First-principles data

compound  functional  remark  electron barrier from the lower sheet into the upper [eV]
PtTeS/Mo0.75W0.25S2 bilayer  r2SCAN+rVV10 with HSE06 band edges  -  -1.12
BiOCl on MgAl2Se4  r2SCAN+rVV10 with HSE06 band edges  -  -1.46
ZrSe2/PbI2 bilayer  r2SCAN+rVV10 with HSE06 band edges  -  -0.659
PtSeTe on MoTe2  r2SCAN+rVV10 with HSE06 band edges  -  0.0659
SnSe2/HfS3 bilayer  r2SCAN+rVV10 with HSE06 band edges  -  -0.379
HfSSe/WSSe bilayer  r2SCAN+rVV10 with HSE06 band edges  -  -1.44
In2Se3-tet/MoSe2 bilayer  r2SCAN+rVV10 with HSE06 band edges  -  -0.164
MoSTe/ZrS2 bilayer  r2SCAN+rVV10 with HSE06 band edges  unreliable, as it has next to no gap  1.252